DFT results

| Formula | Space group | Case | Method | Largest screened d-shell local moment in the paramagnetic phase [μ_B] | Maximum equal-time d-shell moment [μ_B] |
|---|---|---|---|---|---|
| Co₆FePt | Cmmm | - | PBEsol+DMFT | 2.189 | 2.585 |
| MnBSi (010) surface | P2₁/m | slab thickness = 4.3 Å | PBEsol+DMFT | 1.831 | 2.538 |
| PtNbHfS₆ | P3m1 | - | PBEsol+DMFT | 0.224 | 1.684 |
| Nb₃Sr₂KO₉ | P3̄m1 | barium at the strontium position, 1 of 4 replaced | PBEsol+DMFT | 0.150 | 1.447 |